DFT results

| formula | space group | system | functional | remark | result |
|---|---|---|---|---|---|
| TiSiC2 | R3m | R3m order with 38% unlike pairs | WC | doubtful: it includes the strain energy of another functional's geometry | total energy minus that of the R3m configuration in which 25% of pairs are unlike 24.59 meV/atom |
| monoclinic Cu2SiS3 | Cc | silicon antisite on the copper site, site 4a at 0 0.09 0 | DFT-HSE06 | further charges may be stable | charge-state transition level (3+/+) referenced to the VBM 0.22 eV; charge-state transition level (3+/+) under the CBM 2.23 eV; charge-state transition level (+/-) referenced to the VBM 1.32 eV; charge-state transition level (+/-) under the CBM 1.14 eV |
| Al2Rh4FeAg | P4/mmm | - | DFT-PBEsol | - | lowest optical-branch frequency at the BZ center (negative for an imaginary mode) 99.91 cm^-1 |
| AuNi2Lu3 | P4/mmm | - | PBEsol+DMFT | - | largest paramagnetic-state d-shell local moment at long times 0.065 μ_B; largest unscreened (instantaneous) d-shell local moment 1.012 μ_B; QP mass enhancement 1.130 |
| rhombohedral aluminum carbide | - | +1.12% shear strain between [0001] and [11-20] | r²SCAN+rVV10 | doubtful | average electron effective mass 0.35 mₑ |
| Ir3NiSr2Si4 | P-4m2 | - | DFT-r2SCAN | - | Ni 3d electron count per atom (filled states) 8.9; nickel 3d band centre (filled states only, Fermi level at zero) -2.30 eV; Ir 5d electron count per atom (filled states) 8.2; iridium 5d band centre (filled states only, Fermi level at zero) -3.33 eV; Si 3p electron count per atom (filled states) 2.9; silicon 3p band centre (filled states only, Fermi level at zero) -3.93 eV |
| ZnMg3SeTe3 | R3m | - | DFT-r2SCAN | - | lowest optical-branch frequency at the BZ center (negative for an imaginary mode) 30.76 cm^-1 |
| Ho3As2S | Immm | - | r²SCAN+rVV10 | 4f moments left out | net spin moment 0.00 Bohr magnetons per atom |
| La2Si | C2/m | - | DFT-r2SCAN | - | g(EF) 0.33 per eV per atom |
| SnPbS3 | Cmcm | - | DFT (LDA) | - | ΘD (elastic) 245.5 K |
| ω-hafnium | - | - | DFT-r2SCAN | - | imaginary part of the interband dielectric function at 0.5 eV 83; imaginary part of the interband dielectric function at 0.75 eV 52; imaginary part of the interband dielectric function at 1 eV 33; imaginary part of the interband dielectric function at 1.25 eV 25; imaginary part of the interband dielectric function at 1.5 eV 21; imaginary part of the interband dielectric function at 2 eV 19 |
| AuSrBaSb | F-43m | free holes | r²SCAN with spin–orbit coupling | The undoped crystal's own electrons and holes change the coefficient by 10 μV/K or more up to 10¹⁹ per cm³ at 900 K, and the second set's often at heavier doping and lower temperature too. Those values hang on the gap, and on giving electrons and holes the same relaxation time. r2SCAN usually makes a gap too narrow. HSE06 gives these bands a gap of 0.85 eV | Seebeck coefficient α for a doping density of 1e+18/cm³ at room temperature 525 uV/K; Seebeck coefficient α for a doping density of 1e+19/cm³ at room temperature 329 uV/K; Seebeck coefficient α for a doping density of 1e+20/cm³ at room temperature 150 uV/K; Seebeck coefficient α for a doping density of 1e+21/cm³ at room temperature 61 uV/K |
| InSc2Tl3Se6 | C2/m | - | r²SCAN+rVV10 | - | average Bader charge of Tl 0.56 e; average Bader charge of Sc 1.81 e; average Bader charge of In 1.26 e; average Bader charge of Se -1.10 e |
| C4H3N3O | Pna21 | - | r²SCAN+rVV10 | - | oxygen electric field gradient (Vzz) 12.7 ×10²¹ V/m²; ηQ(O) 0.55; absolute value of eQV_zz/h at the oxygen nucleus 7.84 MHz; frequency of the uppermost O NQR line 2.23 MHz |
| Si21.4B11.7Al4.5O53.1N9.4 glass | - | - | r²SCAN+rVV10 | a learned potential made the glass | harmonic vibrational heat capacity per unit mass at 100 K 0.262 J g⁻¹ K⁻¹; harmonic vibrational heat capacity per unit mass at 150 K 0.418 J g⁻¹ K⁻¹; harmonic vibrational heat capacity per unit mass at 200 K 0.554 J g⁻¹ K⁻¹; harmonic vibrational heat capacity per unit mass at 250 K 0.671 J g⁻¹ K⁻¹; harmonic vibrational heat capacity per unit mass at room temperature 0.771 J g⁻¹ K⁻¹; harmonic vibrational heat capacity per unit mass at 400 K 0.926 J g⁻¹ K⁻¹ |
| MgAg2SrF6 | P2_1/c | - | DFT-HSE06 | - | calculated minimum direct energy gap 4.28 eV; calculated electronic band gap Eg with SOC included 4.09 eV |
| NbCr2C2 | Cmcm | - | DFT-r2SCAN | - | largest atomic magnetic moment 2.22 μ_B; magnetization 0.00 T; Fermi-level spin polarization magnitude 0.00 %; energy advantage of parallel spin alignment over the best alternative arrangement -161 meV per magnetic atom |
| C4H8N10O8 | P-1 | at 4.5 GPa | PBEsol+D3(BJ) | - | calculated band gap 2.51 eV |
| monoclinic arsenic triselenide | P2_1/c | ruthenium interstitial, in the growth that favours it most | r²SCAN+rVV10 with HSE06 band edges | - | defect formation energy of the +4 charge state for EF at the valence band edge 1.41 eV; defect formation energy of the +3 charge state for EF at the valence band edge 1.06 eV; defect formation energy of the +2 charge state for EF at the valence band edge 0.68 eV; defect formation energy of the +1 charge state for EF at the valence band edge 1.54 eV; defect formation energy of the -1 charge state for EF at the valence band edge 3.73 eV; defect formation energy of the -2 charge state for EF at the valence band edge 5.03 eV |
| Ga7AuSr2 | P-4m2 | - | DFT-r2SCAN | - | unscreened intraband plasma energy 4.86 eV; smallest principal Drude plasma energy ħω_p 3.21 eV; lowest volume plasmon energy Ep 12.85 eV; plasmonic quality factor −ε1/ε2 at 633 nm 0.06; solar absorptance of an opaque sample 38 %; luminous transmittance T_lum for a 10 nm thin film 19 % |
| Sn4Ti6Hf | R-3m | (10-11) face, 9.5 Å film | DFT-r2SCAN | - | E_surf 1.69 J/m² |
| Ba4Pd3Pt | Pmm2 | - | DFT-r2SCAN | - | g(EF) 0.12 per eV per atom |
| LaCsO2 | P6_3/mmc | - | r²SCAN+D4 | - | ε(0) 19.7 |
| MoSr3O6 | P2_1/c | - | DFT-r2SCAN | - | hole effective mass at 15 degrees from the direction perpendicular to the ab plane 4.3 mₑ; b-axis hole mass mh,b 4.4 mₑ; effective hole mass along a direction 15° from the a axis 9.1 mₑ |